DFT results

- Sr2MgIn (P4/mmm): r2SCAN meta-GGA ω_p 3.38 eV, root mean square (RMS) electron velocity on the Fermi surface 5.56 ×10⁵ m/s, ρλ 26.5 ×10⁻¹⁶ Ω m², minimum plasma energy ħω_p 2.54 eV, ω_p,max 4.63 eV, figure of merit ρλ along the optimal transport axis 16.1 ×10⁻¹⁶ Ω m²
- Pt3Zn2 (P4/mmm): r2SCAN meta-GGA ω_p 6.53 eV, root mean square (RMS) electron velocity on the Fermi surface 7.89 ×10⁵ m/s, ρλ 9.69 ×10⁻¹⁶ Ω m², minimum plasma energy ħω_p 5.63 eV, ω_p,max 6.93 eV, figure of merit ρλ along the optimal transport axis 8.36 ×10⁻¹⁶ Ω m²
- Li8Rh4O11 (P1): r2SCAN meta-GGA ω_p 0.50 eV, root mean square (RMS) electron velocity on the Fermi surface 0.63 ×10⁵ m/s, ρλ 130 ×10⁻¹⁶ Ω m², minimum plasma energy ħω_p 0.32 eV, ω_p,max 0.66 eV, figure of merit ρλ along the optimal transport axis 84.2 ×10⁻¹⁶ Ω m²
- H2Te (P2_1/m): r2SCAN+rVV10 ω_p 5.89 eV, root mean square (RMS) electron velocity on the Fermi surface 14.0 ×10⁵ m/s, ρλ 20.3 ×10⁻¹⁶ Ω m², minimum plasma energy ħω_p 0.25 eV, ω_p,max 8.02 eV, figure of merit ρλ along the optimal transport axis 12.4 ×10⁻¹⁶ Ω m²
- TiNiAu2 (Pmmn): r2SCAN meta-GGA ω_p 3.23 eV, root mean square (RMS) electron velocity on the Fermi surface 3.59 ×10⁵ m/s, ρλ 18.6 ×10⁻¹⁶ Ω m², minimum plasma energy ħω_p 1.83 eV, ω_p,max 4.11 eV, figure of merit ρλ along the optimal transport axis 11.1 ×10⁻¹⁶ Ω m²
- Ta3Ru4Ge (Pmmm): r2SCAN meta-GGA ω_p 4.53 eV, root mean square (RMS) electron velocity on the Fermi surface 4.19 ×10⁵ m/s, ρλ 10.7 ×10⁻¹⁶ Ω m², minimum plasma energy ħω_p 2.70 eV, ω_p,max 6.06 eV, figure of merit ρλ along the optimal transport axis 5.96 ×10⁻¹⁶ Ω m²
- Sr2NiAsN (P4/mmm): r2SCAN meta-GGA ω_p 4.33 eV, root mean square (RMS) electron velocity on the Fermi surface 6.65 ×10⁵ m/s, ρλ 18.3 ×10⁻¹⁶ Ω m², minimum plasma energy ħω_p 1.10 eV, ω_p,max 7.33 eV, figure of merit ρλ along the optimal transport axis 6.50 ×10⁻¹⁶ Ω m²
- Ba2SrIr (Cmcm): r2SCAN+rVV10 ω_p 2.43 eV, root mean square (RMS) electron velocity on the Fermi surface 3.76 ×10⁵ m/s, ρλ 32.5 ×10⁻¹⁶ Ω m², minimum plasma energy ħω_p 1.74 eV, ω_p,max 3.14 eV, figure of merit ρλ along the optimal transport axis 19.7 ×10⁻¹⁶ Ω m²
- Y3Pd2AuIn3 (P-62m): r2SCAN meta-GGA ω_p 3.62 eV, root mean square (RMS) electron velocity on the Fermi surface 4.57 ×10⁵ m/s, ρλ 19.4 ×10⁻¹⁶ Ω m², minimum plasma energy ħω_p 2.79 eV, ω_p,max 4.89 eV, figure of merit ρλ along the optimal transport axis 11.6 ×10⁻¹⁶ Ω m²
- Ca4La2As3O2 (I4/mmm): r2SCAN meta-GGA ω_p 2.07 eV, root mean square (RMS) electron velocity on the Fermi surface 3.64 ×10⁵ m/s, ρλ 44.8 ×10⁻¹⁶ Ω m², minimum plasma energy ħω_p 0.13 eV, ω_p,max 2.53 eV, figure of merit ρλ along the optimal transport axis 29.9 ×10⁻¹⁶ Ω m²
- Hf3TaC4 (R-3m): r2SCAN meta-GGA ω_p 4.90 eV, root mean square (RMS) electron velocity on the Fermi surface 7.48 ×10⁵ m/s, ρλ 15.6 ×10⁻¹⁶ Ω m², minimum plasma energy ħω_p 4.60 eV, ω_p,max 5.04 eV, figure of merit ρλ along the optimal transport axis 14.6 ×10⁻¹⁶ Ω m²
- Mg4Ag2Zn (R-3m): r2SCAN meta-GGA ω_p 6.70 eV, root mean square (RMS) electron velocity on the Fermi surface 10.9 ×10⁵ m/s, ρλ 12.4 ×10⁻¹⁶ Ω m², minimum plasma energy ħω_p 6.29 eV, ω_p,max 6.90 eV, figure of merit ρλ along the optimal transport axis 11.8 ×10⁻¹⁶ Ω m²
- ScCoAl4 (Pmma): r2SCAN meta-GGA ω_p 2.32 eV, root mean square (RMS) electron velocity on the Fermi surface 3.05 ×10⁵ m/s, ρλ 32.1 ×10⁻¹⁶ Ω m², minimum plasma energy ħω_p 2.27 eV, ω_p,max 2.38 eV, figure of merit ρλ along the optimal transport axis 30.5 ×10⁻¹⁶ Ω m²
- Sc3PdAl3Sn2 (P-62m): r2SCAN meta-GGA ω_p 3.12 eV, root mean square (RMS) electron velocity on the Fermi surface 4.14 ×10⁵ m/s, ρλ 22.2 ×10⁻¹⁶ Ω m², minimum plasma energy ħω_p 2.50 eV, ω_p,max 3.39 eV, figure of merit ρλ along the optimal transport axis 18.9 ×10⁻¹⁶ Ω m²
- Ca2Rh3Al9 (C2/c): r2SCAN meta-GGA ω_p 3.26 eV, root mean square (RMS) electron velocity on the Fermi surface 4.21 ×10⁵ m/s, ρλ 21.1 ×10⁻¹⁶ Ω m², minimum plasma energy ħω_p 2.07 eV, ω_p,max 3.83 eV, figure of merit ρλ along the optimal transport axis 16.2 ×10⁻¹⁶ Ω m²
- fluorite-type ZrH2: r2SCAN meta-GGA ω_p 3.25 eV, root mean square (RMS) electron velocity on the Fermi surface 2.59 ×10⁵ m/s, ρλ 13.5 ×10⁻¹⁶ Ω m²
- MoPt2 (Immm): r2SCAN meta-GGA ω_p 6.00 eV, root mean square (RMS) electron velocity on the Fermi surface 5.91 ×10⁵ m/s, ρλ 8.55 ×10⁻¹⁶ Ω m², minimum plasma energy ħω_p 4.36 eV, ω_p,max 7.92 eV, figure of merit ρλ along the optimal transport axis 5.18 ×10⁻¹⁶ Ω m²
- CaY3Te4 (Cmmm): r2SCAN+rVV10 ω_p 4.44 eV, root mean square (RMS) electron velocity on the Fermi surface 6.78 ×10⁵ m/s, ρλ 17.9 ×10⁻¹⁶ Ω m², minimum plasma energy ħω_p 4.18 eV, ω_p,max 4.78 eV, figure of merit ρλ along the optimal transport axis 15.7 ×10⁻¹⁶ Ω m²
- Zr4InC2S (P-6m2): r2SCAN meta-GGA ω_p 2.99 eV, root mean square (RMS) electron velocity on the Fermi surface 5.30 ×10⁵ m/s, ρλ 29.6 ×10⁻¹⁶ Ω m², minimum plasma energy ħω_p 1.85 eV, ω_p,max 3.42 eV, figure of merit ρλ along the optimal transport axis 22.8 ×10⁻¹⁶ Ω m²
- Ga3Sn5 (P4/mmm): r2SCAN meta-GGA ω_p 10.46 eV, root mean square (RMS) electron velocity on the Fermi surface 14.6 ×10⁵ m/s, ρλ 6.84 ×10⁻¹⁶ Ω m², minimum plasma energy ħω_p 10.15 eV, ω_p,max 11.06 eV, figure of merit ρλ along the optimal transport axis 6.25 ×10⁻¹⁶ Ω m²
- PtCuZn (Imm2): r2SCAN meta-GGA ω_p 7.01 eV, root mean square (RMS) electron velocity on the Fermi surface 9.39 ×10⁵ m/s, ρλ 9.70 ×10⁻¹⁶ Ω m², minimum plasma energy ħω_p 6.15 eV, ω_p,max 7.74 eV, figure of merit ρλ along the optimal transport axis 8.56 ×10⁻¹⁶ Ω m²
- Nb6PtAu (Pm-3): r2SCAN meta-GGA ω_p 3.31 eV, root mean square (RMS) electron velocity on the Fermi surface 2.33 ×10⁵ m/s, ρλ 11.8 ×10⁻¹⁶ Ω m²
- LaY4Al5 (P4/mmm): r2SCAN meta-GGA ω_p 3.10 eV, root mean square (RMS) electron velocity on the Fermi surface 5.02 ×10⁵ m/s, ρλ 27.6 ×10⁻¹⁶ Ω m², minimum plasma energy ħω_p 2.28 eV, ω_p,max 3.43 eV, figure of merit ρλ along the optimal transport axis 22.9 ×10⁻¹⁶ Ω m²
- TiNiGa (P-62m): r2SCAN meta-GGA ω_p 2.25 eV, root mean square (RMS) electron velocity on the Fermi surface 2.47 ×10⁵ m/s, ρλ 29.4 ×10⁻¹⁶ Ω m², minimum plasma energy ħω_p 0.54 eV, ω_p,max 3.81 eV, figure of merit ρλ along the optimal transport axis 10.7 ×10⁻¹⁶ Ω m²
- FeRh2Cu2 (R-3m): r2SCAN meta-GGA ω_p 4.78 eV, root mean square (RMS) electron velocity on the Fermi surface 4.39 ×10⁵ m/s, ρλ 11.2 ×10⁻¹⁶ Ω m², minimum plasma energy ħω_p 4.75 eV, ω_p,max 4.86 eV, figure of merit ρλ along the optimal transport axis 9.85 ×10⁻¹⁶ Ω m²
- CuInGa2 (Cmcm): r2SCAN meta-GGA ω_p 8.13 eV, root mean square (RMS) electron velocity on the Fermi surface 11.2 ×10⁵ m/s, ρλ 8.94 ×10⁻¹⁶ Ω m², minimum plasma energy ħω_p 7.42 eV, ω_p,max 8.80 eV, figure of merit ρλ along the optimal transport axis 7.85 ×10⁻¹⁶ Ω m²
- Sr3Au6Sn2Si (P-3m1): r2SCAN meta-GGA ω_p 3.84 eV, root mean square (RMS) electron velocity on the Fermi surface 6.51 ×10⁵ m/s, ρλ 23.5 ×10⁻¹⁶ Ω m², minimum plasma energy ħω_p 3.62 eV, ω_p,max 3.94 eV, figure of merit ρλ along the optimal transport axis 23.0 ×10⁻¹⁶ Ω m²
- SmRuAsO (P4/nmm): r2SCAN meta-GGA ω_p 2.72 eV, root mean square (RMS) electron velocity on the Fermi surface 4.58 ×10⁵ m/s, ρλ 31.7 ×10⁻¹⁶ Ω m², minimum plasma energy ħω_p 0.37 eV, ω_p,max 3.32 eV, figure of merit ρλ along the optimal transport axis 21.2 ×10⁻¹⁶ Ω m²
- Mg2Pt4Al3 (Cmce): r2SCAN meta-GGA ω_p 4.23 eV, root mean square (RMS) electron velocity on the Fermi surface 5.95 ×10⁵ m/s, ρλ 17.6 ×10⁻¹⁶ Ω m², minimum plasma energy ħω_p 3.75 eV, ω_p,max 5.00 eV, figure of merit ρλ along the optimal transport axis 13.2 ×10⁻¹⁶ Ω m²
- MgPtTaO6 (P42nm): r2SCAN meta-GGA ω_p 0.91 eV, root mean square (RMS) electron velocity on the Fermi surface 1.17 ×10⁵ m/s, ρλ 74.7 ×10⁻¹⁶ Ω m², minimum plasma energy ħω_p 0.84 eV, ω_p,max 0.94 eV, figure of merit ρλ along the optimal transport axis 68.0 ×10⁻¹⁶ Ω m²
- ScCuAg2 (I-4m2): r2SCAN meta-GGA ω_p 4.85 eV, root mean square (RMS) electron velocity on the Fermi surface 6.16 ×10⁵ m/s, ρλ 13.7 ×10⁻¹⁶ Ω m², minimum plasma energy ħω_p 3.63 eV, ω_p,max 5.35 eV, figure of merit ρλ along the optimal transport axis 11.5 ×10⁻¹⁶ Ω m²
- FeAuSn2 (P-3m1): r2SCAN meta-GGA ω_p 5.24 eV, root mean square (RMS) electron velocity on the Fermi surface 7.26 ×10⁵ m/s, ρλ 14.1 ×10⁻¹⁶ Ω m², minimum plasma energy ħω_p 4.12 eV, ω_p,max 5.71 eV, figure of merit ρλ along the optimal transport axis 12.1 ×10⁻¹⁶ Ω m²